Computed values

formula; symmetry; functional; result
AgAu6Sb; Fmmm; DFT (r2SCAN); "⟨V_Bader⟩(Ag) 15.9 Å^3; ⟨V_Bader⟩(Au) 18.7 Å^3; ⟨V_Bader⟩(Sb) 19.1 Å^3"
Pd5Au5Zn2; C2/m; DFT (r2SCAN); "⟨V_Bader⟩(Pd) 15.6 Å^3; ⟨V_Bader⟩(Au) 17.7 Å^3; ⟨V_Bader⟩(Zn) 11.1 Å^3"
Ba3MgUS6; R-3c; r²SCAN+rVV10; "⟨V_Bader⟩(Ba) 26.2 Å^3; ⟨V_Bader⟩(Mg) 5.5 Å^3; ⟨V_Bader⟩(U) 21.2 Å^3; ⟨V_Bader⟩(S) 30.4 Å^3"
In5Sb; Amm2; DFT (r2SCAN); "⟨V_Bader⟩(In) 26.4 Å^3; ⟨V_Bader⟩(Sb) 32.4 Å^3"
Na3Y(CO3)3; Ama2; DFT (r2SCAN); "⟨V_Bader⟩(Na) 8.1 Å^3; ⟨V_Bader⟩(Y) 12.0 Å^3; ⟨V_Bader⟩(C) 3.3 Å^3; ⟨V_Bader⟩(O) 15.1 Å^3"
Ca4SbAs2; I-42d; r²SCAN+rVV10; "⟨V_Bader⟩(Ca) 14.8 Å^3; ⟨V_Bader⟩(Sb) 46.3 Å^3; ⟨V_Bader⟩(As) 40.7 Å^3"
C14H12N2O10Zn; P21/c; r²SCAN+rVV10; "⟨V_Bader⟩(N) 12.6 Å^3; ⟨V_Bader⟩(H) 3.5 Å^3; ⟨V_Bader⟩(Zn) 9.0 Å^3; ⟨V_Bader⟩(C) 8.4 Å^3; ⟨V_Bader⟩(O) 16.3 Å^3"
BaCuGe; P2_13; DFT (r2SCAN); "⟨V_Bader⟩(Ba) 28.2 Å^3; ⟨V_Bader⟩(Cu) 19.9 Å^3; ⟨V_Bader⟩(Ge) 27.4 Å^3"
SmCr4Al8; I4/mmm; DFT (r2SCAN); "⟨V_Bader⟩(Sm) 19.0 Å^3; ⟨V_Bader⟩(Cr) 16.6 Å^3; ⟨V_Bader⟩(Al) 16.0 Å^3"
BaEr2CoO5; Immm; r²SCAN+U; "⟨V_Bader⟩(Ba) 22.8 Å^3; ⟨V_Bader⟩(Er) 12.6 Å^3; ⟨V_Bader⟩(Co) 8.7 Å^3; ⟨V_Bader⟩(O) 13.0 Å^3"
Mn4BiSb3; Pmm2; DFT (r2SCAN); "⟨V_Bader⟩(Mn) 14.0 Å^3; ⟨V_Bader⟩(Bi) 31.0 Å^3; ⟨V_Bader⟩(Sb) 30.5 Å^3"
K2PaUSe4; P2/m; r²SCAN+rVV10; "⟨V_Bader⟩(K) 21.1 Å^3; ⟨V_Bader⟩(Pa) 22.7 Å^3; ⟨V_Bader⟩(U) 22.9 Å^3; ⟨V_Bader⟩(Se) 36.6 Å^3"
YNiB4; Cmmm; DFT (r2SCAN); "⟨V_Bader⟩(Y) 12.4 Å^3; ⟨V_Bader⟩(Ni) 10.2 Å^3; ⟨V_Bader⟩(B) 8.8 Å^3"
Ba4Pb2Zn4B14O31; P1; DFT (r2SCAN); "⟨V_Bader⟩(Ba) 24.6 Å^3; ⟨V_Bader⟩(Pb) 24.7 Å^3; ⟨V_Bader⟩(Zn) 10.9 Å^3; ⟨V_Bader⟩(B) 1.5 Å^3; ⟨V_Bader⟩(O) 15.1 Å^3"
ZnV2O6; P-1; DFT (r2SCAN); "⟨V_Bader⟩(Zn) 8.4 Å^3; ⟨V_Bader⟩(V) 6.9 Å^3; ⟨V_Bader⟩(O) 13.0 Å^3"
AgIn4; I4/m; DFT (r2SCAN); "⟨V_Bader⟩(Ag) 22.3 Å^3; ⟨V_Bader⟩(In) 24.2 Å^3"
RbAgF4; I4/mcm; DFT (r2SCAN); "⟨V_Bader⟩(Rb) 25.3 Å^3; ⟨V_Bader⟩(Ag) 15.6 Å^3; ⟨V_Bader⟩(F) 16.3 Å^3"
Zr8C5N3; R-3m; DFT (r2SCAN); "⟨V_Bader⟩(Zr) 11.4 Å^3; ⟨V_Bader⟩(C) 14.4 Å^3; ⟨V_Bader⟩(N) 13.2 Å^3"
Mn6Ga5Al; Cmmm; DFT (r2SCAN); "⟨V_Bader⟩(Mn) 13.1 Å^3; ⟨V_Bader⟩(Ga) 15.9 Å^3; ⟨V_Bader⟩(Al) 11.1 Å^3"
monoclinic YO(OH); -; DFT (r2SCAN); "⟨V_Bader⟩(Y) 12.4 Å^3; ⟨V_Bader⟩(O) 14.6 Å^3; ⟨V_Bader⟩(H) 2.5 Å^3"
Tm2Te4SO14; P-1; DFT (r2SCAN); "⟨V_Bader⟩(Tm) 12.0 Å^3; ⟨V_Bader⟩(Te) 18.1 Å^3; ⟨V_Bader⟩(S) 3.5 Å^3; ⟨V_Bader⟩(O) 14.0 Å^3"
Sr2H3I; P-3m1; DFT (r2SCAN); "⟨V_Bader⟩(Sr) 18.9 Å^3; ⟨V_Bader⟩(H) 12.0 Å^3; ⟨V_Bader⟩(I) 45.5 Å^3"
NiPd3Te8; C2/m; r²SCAN+rVV10; "⟨V_Bader⟩(Ni) 12.8 Å^3; ⟨V_Bader⟩(Pd) 18.3 Å^3; ⟨V_Bader⟩(Te) 27.6 Å^3"
Li4BeI6; Cc; r²SCAN+rVV10; "⟨V_Bader⟩(Li) 4.4 Å^3; ⟨V_Bader⟩(Be) 2.5 Å^3; ⟨V_Bader⟩(I) 54.7 Å^3"
Y4AlS3; Cmmm; DFT (r2SCAN); "⟨V_Bader⟩(Y) 16.2 Å^3; ⟨V_Bader⟩(Al) 32.8 Å^3; ⟨V_Bader⟩(S) 28.0 Å^3"
MgSi(BO3)2; R-3; DFT (r2SCAN); "⟨V_Bader⟩(Mg) 4.8 Å^3; ⟨V_Bader⟩(Si) 2.5 Å^3; ⟨V_Bader⟩(B) 1.4 Å^3; ⟨V_Bader⟩(O) 12.0 Å^3"
Sc4In5Al2; P2/m; DFT (r2SCAN); "⟨V_Bader⟩(Sc) 13.1 Å^3; ⟨V_Bader⟩(In) 28.1 Å^3; ⟨V_Bader⟩(Al) 21.9 Å^3"
BaMgAg2Au; Imm2; DFT (r2SCAN); "⟨V_Bader⟩(Ba) 27.3 Å^3; ⟨V_Bader⟩(Mg) 8.6 Å^3; ⟨V_Bader⟩(Ag) 28.0 Å^3; ⟨V_Bader⟩(Au) 32.6 Å^3"
YCo(CN)6; P6_3/mmc; DFT (r2SCAN); "⟨V_Bader⟩(Y) 13.9 Å^3; ⟨V_Bader⟩(Co) 7.7 Å^3; ⟨V_Bader⟩(C) 10.4 Å^3; ⟨V_Bader⟩(N) 21.8 Å^3"
NaScCrCl6; C2/c; r²SCAN+U+rVV10; "⟨V_Bader⟩(Na) 9.3 Å^3; ⟨V_Bader⟩(Sc) 9.6 Å^3; ⟨V_Bader⟩(Cr) 11.4 Å^3; ⟨V_Bader⟩(Cl) 30.6 Å^3"
ordered Mg0.5Zn0.5Se; P-4m2; r²SCAN+rVV10; "⟨V_Bader⟩(Mg) 6.7 Å^3; ⟨V_Bader⟩(Zn) 14.8 Å^3; ⟨V_Bader⟩(Se) 37.7 Å^3"
Tb4Ni13C4; Cmmm; DFT (r2SCAN); "⟨V_Bader⟩(Tb) 15.4 Å^3; ⟨V_Bader⟩(Ni) 12.9 Å^3; ⟨V_Bader⟩(C) 9.3 Å^3"